Crystal  Space group  Functional  Remark  Result
barium calcium arsenide Ba₅CaAs₆  Amm2  PBEsol  -  unit-cell volume 798.4 Å³; number of formula units Z 2
ordered Li₂Ge₀.₅Si₀.₅S₃  Cm  PBE  -  unit-cell volume (24 atoms) 492.1 Å³; volume per atom 20.51 Å³
strontium rhodium arsenide SrRhAs  P2₁3  r2SCAN  -  unit-cell volume 278.2 Å³; number of atoms in the cell 12
Ta-Nb compound Ta₅Nb  P2/m  PET-OMat-S (machine-learned potential)  -  unit-cell volume 109.6 Å³; number of atoms in the cell 6
Ta3Nb5P8  P3m1  PBEsol  -  unit-cell volume 248.7 Å³; number of formula units Z 1; volume per atom 15.55 Å³
calcium gold silicide Ca₃Au₇Si₄  Imm2  r2SCAN  -  unit-cell volume (Z = 2) 532.3 Å³
silver hafnium iridium sulfide AgHfIrS₄  Imma  r²SCAN+rVV10  -  unit-cell volume (28 atoms) 555.0 Å³; volume per atom 19.82 Å³
sodium bismuth hydride NaBiH₆  R-3  PBE  doubtful  unit-cell volume (hexagonal axes) 333.9 Å³; number of atoms in the cell 24
Ge2Sn3S6Se4  P3m1  PET-OMat-S+D3(BJ) (machine-learned potential)  -  unit-cell volume 339.0 Å³; number of formula units Z 1
Ga₅Al₂SbAs₆  R3m  GFN1-xTB (tight binding)  -  unit-cell volume (hexagonal axes, Z = 3) 1010 Å³
titanium aluminum carbide TiAlC₂  P-6m2  optB88-vdW  -  unit-cell volume (4 atoms) 47.38 Å³
magnesium lanthanum tantalum oxide Mg₂LaTaO₆  R-3  SevenNet-l3i5 (machine-learned potential)  -  unit-cell volume (hexagonal axes, 30 atoms) 394.3 Å³; volume per atom 13.14 Å³